Computed values

[r2SCAN+rVV10 and r2SCAN] Ag₂CuTaTe₄ (silver copper tantalum telluride) (#111): electron Frohlich coupling = 0.251, electron polaron binding = 3.6 meV, electron polaron mass = 1.0 m_e, hole Frohlich coupling = 0.190, hole polaron binding = 2.8 meV, hole polaron mass = 0.57 m_e
[DFT (r2SCAN)] CaLa₂HfO₆ (calcium lanthanum hafnium oxide) (#14): electron Frohlich coupling = 5.03, electron polaron binding = 331 meV, mean longitudinal polar phonon = 61 meV
[r2SCAN+rVV10 and r2SCAN] RbPrS₂ (rubidium praseodymium sulfide) (#166): electron Frohlich coupling = 2.11, electron polaron binding = 73 meV, electron polaron mass = 0.87 m_e, hole Frohlich coupling = 2.58, hole polaron binding = 89 meV, hole polaron mass = 1.5 m_e
[r2SCAN+rVV10 and r2SCAN] ordered Sn₀.₅Ge₀.₅S (#31): electron Frohlich coupling = 0.514, electron polaron binding = 18 meV, electron polaron mass = 0.39 m_e, hole Frohlich coupling = 0.581, hole polaron binding = 20 meV, hole polaron mass = 0.46 m_e
[DFT (r2SCAN)] Bi4V2O11 (Cm): electron Frohlich coupling = 4.75, electron polaron binding = 237 meV, electron polaron mass = 10 m_e, hole Frohlich coupling = 4.14, hole polaron binding = 205 meV, hole polaron mass = 6.5 m_e
[r2SCAN+rVV10 and r2SCAN] Ca(SCN)2·2H2O (Pnma): electron Frohlich coupling = 6.59, hole Frohlich coupling = 7.18, mean longitudinal polar phonon = 36 meV
[DFT (r2SCAN)] farringtonite Mg₃(PO₄)₂: electron Frohlich coupling = 2.18, electron polaron binding = 180 meV, electron polaron mass = 0.78 m_e, hole Frohlich coupling = 10.2, mean longitudinal polar phonon = 80 meV
[DFT (r2SCAN)] Li5NCl2 (R-3m): electron Frohlich coupling = 2.15, electron polaron binding = 120 meV, electron polaron mass = 0.72 m_e, hole Frohlich coupling = 4.40, hole polaron binding = 247 meV, mean longitudinal polar phonon = 54 meV
[DFT (r2SCAN)] Na₂SbF₅ (#19): electron Frohlich coupling = 8.22, mean longitudinal polar phonon = 40 meV
[DFT (r2SCAN)] NaBe4SbO7 (P63mc): electron Frohlich coupling = 2.39, electron polaron binding = 194 meV, electron polaron mass = 0.97 m_e, mean longitudinal polar phonon = 79 meV
[DFT (r2SCAN)] SrEr₂S₄ (strontium erbium sulfide) (#62): electron Frohlich coupling = 1.72, electron polaron binding = 62 meV, electron polaron mass = 0.71 m_e, hole Frohlich coupling = 2.42, hole polaron binding = 90 meV, mean longitudinal polar phonon = 35 meV
[DFT (r2SCAN)] Cu6ZrWS8 (F-43m): electron Frohlich coupling = 0.349, electron polaron binding = 12 meV, electron polaron mass = 2.3 m_e, hole Frohlich coupling = 0.223, hole polaron binding = 8.0 meV, hole polaron mass = 0.96 m_e